DFT results

palladium selenide Pd3Se2 (R32), (01-12) surface plane, terminated by a half-occupied layer of Se over Pd / DFT (r2SCAN) / mean of the two principal surface stresses (tension positive): 0.4 N/m
Sc3Se2S2 (C2/m), (201) surface, ending in Se over Sc / DFT (r2SCAN) / mean of the two principal surface stresses (tension positive): 1.2 N/m
gadolinium oxide GdO2 (C2/m), (001) surface plane, terminated by O over Gd / DFT (r2SCAN) / mean of the two principal surface stresses (tension positive): 3.5 N/m
(210) rock-salt ZnSe surface, terminated by ZnSe over ZnSe / DFT (r2SCAN) / mean of the two principal surface stresses (tension positive): 0.3 N/m
Sc5Te2 (Cmcm), (110) surface, ending in Sc over Sc, Te, Sc and Sc / DFT (r2SCAN) / mean of the two principal surface stresses (tension positive): 1.6 N/m
lithium platinum antimonide Li2PtSb (F-43m), (110) surface plane, terminated by Li2PtSb over Li2PtSb / DFT (r2SCAN) / mean of the two principal surface stresses (tension positive): 0.3 N/m
nickel nitride Ni8N (Fm-3m), (110) surface plane, terminated by a half-occupied layer of Ni over Ni4N / DFT (r2SCAN) / mean of the two principal surface stresses (tension positive): 2.3 N/m
Ca-Mg-Ag compound CaMg2Ag (Cmcm), (100) surface plane, terminated by CaMg2Ag over CaMg2Ag / DFT (r2SCAN) / mean of the two principal surface stresses (tension positive): 0.6 N/m
Mg-Rh compound Mg5Rh2 (P63/mmc), (10-11) surface plane, terminated by a half-occupied layer of Mg over Mg and 2 Rh / DFT (r2SCAN) / mean of the two principal surface stresses (tension positive): 0.4 N/m
Ca-Sc-Rh compound CaSc3Rh4 (R-3m), (0001) surface plane, terminated by a half-occupied layer of Ca over Rh / DFT (r2SCAN) / mean of the two principal surface stresses (tension positive): 1.9 N/m